YNiPtGa in P6<sub>3</sub>mc / r²SCAN / EFG V<sub>zz</sub> (Ga): 9.74 ×10²¹ V/m² / quadrupole asymmetry parameter for gallium: 0.00 / unsigned quadrupole coupling constant (QCC) of Ga: 40.3 MHz / Ga NQR frequency ν<sub>NQR</sub> (highest line): 20.1 MHz
MgYCo<sub>4</sub> in F-43m / HSE (remark: doubtful) / lowest Γ-point phonon frequency excluding acoustic modes (imaginary reported as negative): 131.5 cm^-1
NiMn<sub>2</sub>Se<sub>4</sub> in C2/m / r2SCAN + spin-orbit coupling / magnetic hardness parameter: 1.16 / theoretical maximum energy product: 55 kJ/m³ / spin magnetization: 0.53 T
Ti3Au4 in I4/mmm / r²SCAN / nearest-neighbour bond length d(Ti–Au): 2.74 Å
Rb<sub>2</sub>KGaCl<sub>6</sub> in P-3m1 / r2SCAN+rVV10 shifted to the HSE06 gap / long-wavelength limit of the optical refractive index n<sub>∞</sub>: 1.60 / optical permittivity ε<sub>opt</sub>: 2.57 / refractive index at 589 nm: 1.62 / long-wavelength Δn: 0.003 / Δn(589 nm): 0.003 / Abbe no.: 42
Sc<sub>2</sub>VTe<sub>4</sub> in Cm / r2SCAN+rVV10 / RMS atomic displacement (Te, a axis, 298 K): 0.094 Å / rms displacement u<sub>rms</sub> of Te along [010] at T = 298 K: 0.092 Å / root mean square atomic displacement (Te, ∥ c, 298 K): 0.091 Å
FeSb2F12 in P-1 / r2SCAN+U+rVV10 / V/N: 13.0 Å³ per atom
BaLaAl<sub>2</sub>Ge in Cmcm / r²SCAN / interband ε<sub>2</sub> at 0.5 eV: 31 / interband ε<sub>2</sub> at 0.75 eV: 22 / interband ε<sub>2</sub> at 1 eV: 16 / interband ε<sub>2</sub> at 1.25 eV: 17 / interband ε<sub>2</sub> at 1.5 eV: 16 / interband ε<sub>2</sub> at 2 eV: 16
NaAuP in C2/m / HSE / computed E<sub>g</sub>: 0.00 eV
CaAgO<sub>2</sub> in Pmma / r²SCAN / hyperbolic bandwidth: 1.21 eV / mean imaginary part of the interband dielectric function from 800 to 2500 nm: 0.51
SrZrV<sub>2</sub>O<sub>8</sub> in C2/m / HSE / computed E<sub>g</sub>: 4.49 eV
Pb2ZnSSe2 in Imm2 / r²SCAN / static dielectric constant κ: 18.2
La2Ir2Sn in Immm / r²SCAN / EFG V<sub>zz</sub> (La): -12.1 ×10²¹ V/m² / quadrupole asymmetry parameter for lanthanum: 0.92 / unsigned quadrupole coupling constant (QCC) of La: 60.3 MHz / La NQR frequency ν<sub>NQR</sub> (highest line): 11.7 MHz / EFG V<sub>zz</sub> (Sn): 6.10 ×10²¹ V/m² / quadrupole asymmetry parameter for tin: 0.21
MnTi<sub>4</sub>N<sub>5</sub> in I4/mmm / r²SCAN / modulus of rigidity (G): 182 GPa / elastic modulus: 446 GPa / Poisson's ratio: 0.22 / ρ: 5.55 g/cm³ / bulk modulus of elasticity: 268 GPa / universal elastic anisotropy index: 0.05
iridium(III) bromide (IrBr<sub>3</sub>) in C2/m, p-type carriers / HSE06 + spin-orbit coupling / thermoelectric power at 600 K and a carrier density of 1e+18 cm⁻³: 771 μV/K / thermoelectric power at 600 K and a carrier density of 1e+19 cm⁻³: 573 μV/K / thermoelectric power at 600 K and a carrier density of 1e+20 cm⁻³: 375 μV/K / thermoelectric power at 600 K and a carrier density of 1e+21 cm⁻³: 179 μV/K
Ca8Fe3N8 in C2/m / r²SCAN / Ca 3d contribution to N(E<sub>F</sub>) in states per eV per Ca atom: 0.088 / Fe 3d contribution to N(E<sub>F</sub>) in states per eV per Fe atom: 0.22 / N 2p contribution to N(E<sub>F</sub>) in states per eV per N atom: 0.094
Sr<sub>2</sub>As<sub>2</sub>O<sub>2</sub>S<sub>3</sub> in C2/m / MACE-MPA-0 (machine-learned potential) / formation energy per atom: -1.49 eV atom⁻¹
Mg3Zn5Ga2 in C2/c / r²SCAN / hyperbolic bandwidth: 0.00 eV / mean imaginary part of the interband dielectric function from 800 to 2500 nm: 96
SC16 gallium(III) arsenide / r²SCAN / N(E<sub>F</sub>): 0.002 per eV per atom
Ba<sub>3</sub>Ge<sub>6</sub>O<sub>12</sub>N<sub>2</sub> in P-3 / r²SCAN / optical permittivity ε<sub>opt</sub>: 3.31 / ionic dielectric constant: 8.54 / refractive index: 1.82 / n<sub>max</sub> − n<sub>min</sub>: 0.010 / below-bandgap Fresnel reflectance: 0.085 / electronic polarizability α<sub>e</sub>: 36.2 Å³ per formula unit
NaCuS in R3m, (11-23) surface plane / r2SCAN+rVV10 / surface energy γ: 0.41 J/m²
NaTlZnF<sub>6</sub> in P-31c / r²SCAN / splitting of the top two valence bands: 0.00 eV
BaNb3O7N in Cm / r²SCAN / V/N: 14.9 Å³ per atom
Co<sub>2</sub>O(PO<sub>4</sub>) in P4<sub>1</sub>22 / r2SCAN+U / computed minimum direct band gap: 1.09 eV
tin hypothiodiphosphate (Sn<sub>2</sub>P<sub>2</sub>S<sub>6</sub>) in P2<sub>1</sub>/c / r²SCAN / formation energy per atom: -0.41 eV atom⁻¹
NaPd<sub>3</sub>Tl<sub>4</sub>Pb in P6/mmm, (0001) surface plane / r²SCAN / surface energy γ: 0.25 J/m²
Ba<sub>2</sub>CaAl<sub>2</sub>As<sub>4</sub> in C2/m, temperature: 600 K / r2SCAN+rVV10 / phonon thermal conductivity along the a axis: 1.1 W/(m K) / κ<sub>ph</sub> ∥ b: 2.1 W/(m K) / c-axis lattice thermal conductivity: 0.99 W/(m K)
Cd5SeTe4 in R3m, on the lattice of Hg5SeTe4 / r²SCAN / lowest Γ-point phonon frequency excluding acoustic modes (imaginary reported as negative): 21.61 cm^-1
Be2GeSiP4 in I-4, neutral Be vacancy, site 2a at 0 0 0, Be-rich / r²SCAN / unrelaxed formation energy E<sub>f</sub>: 3.86 eV / change in total magnetic moment: 0.0 μB
Ca<sub>3</sub>Al<sub>3</sub>Sn<sub>2</sub>NbO<sub>14</sub> in P321 / r²SCAN (remark: doubtful: the cell is unstable against strain in DFT) / elastic stiffness c13: 77.31 GPa / elastic stiffness c33: 231.0 GPa / elastic stiffness c44: 34.96 GPa
Tl<sub>3</sub>ZnCl<sub>5</sub> in I4/mcm / r2SCAN + spin-orbit coupling / magnitude of the valence-band spin splitting: 0.00 meV / α (VB spin splitting): 0.00 eV Å / conduction-band spin splitting: 0.00 meV / SOC-induced spin-splitting parameter α (conduction band): 0.00 eV Å
Sc<sub>4</sub>Pt<sub>9</sub>Al<sub>24</sub> in P-1 / r²SCAN / N(E<sub>F</sub>): 0.21 per eV per atom